Computed values

Crystal & Space group & Theory & Remark & r2SCAN phonon thermal conductivity in the a direction at 300 K from Boltzmann transport theory [W/m·K] & κ_lat,b (300 K, BTE, r2SCAN) [W/m·K] & c-axis lattice thermal conductivity at 300 K from the Boltzmann transport equation with r2SCAN [W/m·K] & r2SCAN-BTE phonon thermal conductivity at 300 K, maximised over all directions [W/m·K] \\
\hline
Ge2Te3 & No. 162 & r2SCAN+rVV10 & without scattering by electrons & 2.40 & 2.40 & 0.94 & 2.40 \\